First-principles data

Task: estimate the r²SCAN result for Mg9In2Al in P4/mmm.
Answer: energy above the convex hull 9 meV/atom, cohesive energy 2.05 eV atom⁻¹, total density of states (TDOS) at EF 0.35 per eV per atom, bare linear specific-heat coefficient γb 10.0 mJ/(mol K²) and theoretical density 3.03 g/cm^3

Q: What does r²SCAN give for AuTh2 in I4/mcm, #140?
A: The energy above the convex hull is 0.0 meV/atom, the cohesive energy is 5.56 eV atom⁻¹, the total density of states (TDOS) at EF is 1.14 per eV per atom, the bare linear specific-heat coefficient γb is 8.10 mJ/(mol K²), the theoretical density is 13.08 g/cm^3 and the ΔEf with SOC is -0.492 eV atom⁻¹.